DFT (r2SCAN) predicts that Sm3NiGaS7 [P6_3] (at 600 K) has a single-grain lattice thermal conductivity κ_l (a axis, 100 nm grain) of 0.68 W/m-K, an intragrain lattice thermal conductivity along b for a grain size of 100 nm of 0.68 W/m-K and a phonon thermal conductivity in the c direction inside one 100 nm grain of 1.0 W/m-K. DFT (r2SCAN) gives Ta4MnFe3 [P4/mmm] a net spin moment with SOC of 2.99 μB per formula unit. r2SCAN+rVV10 predicts that PtCrSe4 [C2/m] has a normalized volume derivative of the magnetic moment, (V/M)(dM/dV) of 0.34 and a bulk modulus B of 49.5 GPa. r2SCAN with HSE06 band edges gives a sulfur-on-fluorine substitution in CsAu2F7 [C2/c] (site 4e at 0 0.68 0.25, in the growth that favours it most) a formation energy with the Fermi level at midgap of 4.70 eV. r2SCAN+U gives Cr2F7 [Imma] a maximum phonon wavenumber of 805 cm-1, a frequency of the uppermost LO branch as q → 0 of 805 cm-1, an average phonon wavenumber of 334 cm-1, a T_D derived from the average phonon frequency of 640 K, a largest gap in the vibrational density of states (VDOS) of 62 cm-1 and an E_ZPE of 62.1 meV atom⁻¹. r2SCAN+rVV10 gives amorphous Zn55Al26In13Si6 oxide (remark: a learned potential made the glass; this method failed its lab check; its conductivities tend to be low) a κ_AF at 300 K of 0.738 W/m-K and a thermal diffusivity (300 K) of 0.292 mm²/s. DFT (r2SCAN) predicts that Mo16N21 [P-62m] has an atomic volume of 10.1 Å³/atom. r2SCAN+rVV10 predicts that LaAuSb2 [P4/nmm] has a magnetization M of 0.00 μB/atom.